Simulation summary

At the LDA level, tetragonal TiMnAlGa (I4/mmm) (remark: another spin order may be lower) shows a total spin moment of 2.52 μB/formula unit. According to PBE, monoclinic La2RuAlO6 (C2/m) (remark: another spin order may be lower) has a total spin moment of 1.00 μB/formula unit. At the HLE17 level, HfFeCoSi (P4222) (remark: another spin order may be lower) shows a total spin moment of 1.45 μB/formula unit. At the LDA (VWN) level, tetragonal Ta2Mn3Al (P4/mmm) (remark: another spin order may be lower) shows a total spin moment of 1.54 μB/formula unit. At the PBEsol level, tetragonal Ti5Co2ZnC5 (P4/mmm) (remark: the magnetic order is undecided) shows a total spin moment of 1.97 μB/formula unit. At the r²SCAN level, tetragonal Mn5Fe2Ni7 (P4/mmm) (remark: another spin order may be lower) shows a total spin moment of 31.63 μB/formula unit. According to r2SCAN+U+rVV10, orthorhombic LaFeO3 has a total spin moment of 0.00 μB/formula unit. At the r2SCAN+U level, tetragonal MgFe3B8O16 (P-4) shows a total spin moment of 4.00 μB/formula unit.